Simulation summary

Pb2SSe (P2_1/m, No. 11)
functional: PBE
cell volume: 456.7 Å³
number of formula units Z: 4
volume per atom: 28.55 Å³

K2SrPbO4 (P2/m, No. 10)
functional: r2SCAN
cell volume (8 atoms): 134.8 Å³

Ta3W2Mo (P2/m, No. 10)
functional: PBEsol
cell volume (6 atoms): 98.84 Å³

Y2Cu3Ga2 (C2/m)
functional: r2SCAN
cell volume: 249.4 Å³
number of atoms in the cell: 14

GeSi3 (P-3m1)
functional: GFN1-xTB (tight binding)
cell volume: 180.5 Å³
number of formula units Z: 2
volume per atom: 22.56 Å³

SrMgAgBi (F-43m, No. 216)
functional: PBEsol
cell volume: 421.5 Å³
number of atoms in the cell: 16
volume per atom: 26.34 Å³

Ni2SnSb (Pbcm)
functional: PET-OMat-S (machine-learned potential)
cell volume: 278.2 Å³
number of formula units Z: 4

Sr2MgLi (P4mm, No. 99)
functional: HSE06
cell volume: 150.5 Å³
number of atoms in the cell: 4
volume per atom: 37.63 Å³